DFT results

r2SCAN+rVV10 run on Al(111) deposited on Ag2SeO4(001) finished: minimum atom–atom distance between film and substrate = 1.76 Å, dipole-induced potential shift at the interface = -1.70 eV
r2SCAN+rVV10 run on MgAl2O4(100) deposited on ZnAl2Se4(100) finished: minimum atom–atom distance between film and substrate = 1.77 Å
r2SCAN+rVV10 run on Cd(10-11) deposited on PbZrO3(001) finished: minimum atom–atom distance between film and substrate = 2.38 Å, dipole-induced potential shift at the interface = 0.99 eV
r2SCAN+rVV10 run on P4mm BaTiO3(210) on P63/mmc Li3As(10-10) finished: minimum atom–atom distance between film and substrate = 1.76 Å